{"formula": "Al4Te4BrClI2", "sg": "P1", "xc": "rVV10", "unit cell volume (12 atoms) [Å³]": 421.4, "volume per atom [Å³]": 35.12}
{"formula": "CaPTe3", "sg": "R-3", "xc": "r²SCAN+rVV10", "unit cell volume (hexagonal axes, Z = 6) [Å³]": 994.2}
{"formula": "B2 GaRu", "sg": "Pm-3m", "xc": "RPBE", "unit cell volume [Å³]": 28.62, "number of atoms in the cell": 2, "volume per atom [Å³]": 14.31}
{"formula": "V2TiTa3C6", "sg": "P4mm", "xc": "HSE06", "unit cell volume (Z = 1) [Å³]": 122.0}